CaTi₂O₅ in Pmmn, orthorhombic by r²SCAN -> unit cell volume (Z = 2) 205.0 Å³, volume per atom 12.81 Å³
Ti₃NiPd₂Ge₃ in Amm2, orthorhombic by r²SCAN -> unit cell volume (Z = 2) 268.7 Å³
Cs₆RbSiAs₇S₁₅ in P1̄, triclinic by r2SCAN+rVV10 -> unit cell volume (60 atoms) 1870 Å³
Rb₂Mn₂CoO₄ in C2/c, monoclinic by PBE+U -> unit cell volume (Z = 4) 614.2 Å³, volume per atom 17.06 Å³
WBI₂Cl₄ in Pmma, orthorhombic by r2SCAN+U+rVV10 -> unit cell volume (Z = 2) 491.8 Å³, volume per atom 30.74 Å³
In₆NP₂As₃ in P3m1, trigonal by r²SCAN -> unit cell volume (12 atoms) 303.4 Å³
CsCl-type YCu by r²SCAN -> unit cell volume (Z = 1) 41.54 Å³
LiYSiSe₄ in Ama2, orthorhombic by r2SCAN+rVV10 -> unit cell volume 647.4 Å³, number of formula units Z 4
CaIn₃F₈ in Pm3̄m, cubic by r2SCAN+rVV10 -> unit cell volume 169.6 Å³, number of atoms in the cell 12, volume per atom 14.13 Å³
Ag₃GeS₄ in I4̄2m, tetragonal by r2SCAN+rVV10 -> unit cell volume 352.0 Å³, number of atoms in the cell 16, volume per atom 22.00 Å³
CsRb2Np3S8 in R3m by r2SCAN+rVV10 -> unit cell volume (hexagonal axes, Z = 3) 1390 Å³
tetragonal zinc phosphide by r²SCAN -> unit cell volume 730.5 Å³, number of formula units Z 8, volume per atom 18.26 Å³
Ni7CuZn4 in P-1 by r²SCAN -> unit cell volume 135.4 Å³, number of atoms in the cell 12, volume per atom 11.28 Å³
RbLiMg₃O₄ in Cm, monoclinic by HISS -> unit cell volume (Z = 2) 225.2 Å³
EuIn2As2 in P63/mmc by PBE0 -> unit cell volume 280.3 Å³, number of atoms in the cell 10
Sn2VCl6 in P21/c by r2SCAN+U+rVV10 -> unit cell volume (18 atoms) 470.3 Å³
Ag₃Cd₂BiO₆ in C2/m, monoclinic by PBEsol -> unit cell volume (24 atoms) 372.8 Å³
TiNiGa in I4mm by LDA -> unit cell volume (Z = 2) 77.59 Å³
Sr₆SnPbO₂ in I4/mmm, tetragonal by PET-MAD-S 1.6 (machine-learned potential) -> unit cell volume (Z = 2) 549.9 Å³, volume per atom 27.49 Å³
Mn4Fe2AlGa in Pmmm by PBEsol -> unit cell volume 92.57 Å³, number of formula units Z 1, volume per atom 11.57 Å³
GdW₂BeB₅ in P6₃/mmc, hexagonal by r²SCAN -> unit cell volume 177.7 Å³, number of formula units Z 2
rocksalt strontium telluride in Fm3̄m, cubic by PBEsol -> unit cell volume (8 atoms) 289.5 Å³
InTe₂ in C2/m, monoclinic by PBEsol -> unit cell volume (Z = 4) 361.3 Å³, volume per atom 30.11 Å³
BaHCl₂ in P2/m, monoclinic by N12 -> unit cell volume 195.7 Å³, number of atoms in the cell 8